With r²SCAN, we obtain for ThFe4As12 (Im-3) a calculated least direct gap of 1.13 eV and a calculated band gap with spin-orbit coupling of 0.79 eV.
Calculations on BaMg2MnSe4 (Cmcm) with HSE yield a calculated least direct gap of 2.70 eV.
With HSE, we obtain for Mg2TaVO6 (R3) a calculated least direct gap of 3.20 eV and a calculated band gap with spin-orbit coupling of 3.12 eV.
With HSE, we obtain for SrMnAsF (P4/nmm) a calculated least direct gap of 1.88 eV.
Calculations on AgV2O6 (P-1) with HSE yield a calculated least direct gap of 1.85 eV.
With B3LYP, we obtain for pyrite FeS2 (Pa-3) a calculated least direct gap of 3.33 eV.
With HSE, we obtain for C18H11IN2O (P-1) a calculated least direct gap of 2.78 eV, a calculated band gap with spin-orbit coupling of 2.74 eV and a calculated least direct gap with spin-orbit coupling of 2.77 eV.
With r2SCAN+rVV10, we obtain for Al2MoTe4 (P-1) a calculated least direct gap of 0.07 eV.
Calculations on tetragonal BiOI (P4/nmm) (after r2SCAN+rVV10 structural relaxation) with G₀W₀@r2SCAN yield a calculated least direct gap of 3.04 eV. In the lab, it shows a smallest direct gap of 1.94 eV (298 K, optical absorption).
Calculations on kotoite-type Ni3(BO3)2 with B3LYP yield a calculated least direct gap of 4.72 eV.
With HSE, we obtain for BaNd2ZnS5 (I4/mcm) (remark: 4f levels left out) a calculated least direct gap of 2.07 eV.
With HSE, we obtain for Ba2SnIr3O12 (C2) a calculated least direct gap of 1.12 eV.
Calculations on Sc6MoO12 (R-3) with HSE yield a calculated least direct gap of 4.06 eV, a calculated band gap with spin-orbit coupling of 3.95 eV, a density of 4.33 g/cm³ and an energy above competing phases of 38 meV/atom.
With r2SCAN+U, we obtain for Mn2Fe3V(PO4)6 (R3) a calculated least direct gap of 0.95 eV.
Calculations on TlRuH2F8 (C2/m) with HSE yield a calculated least direct gap of 2.70 eV.
With HSE, we obtain for LiHgCdF6 (P312) a calculated least direct gap of 0.82 eV.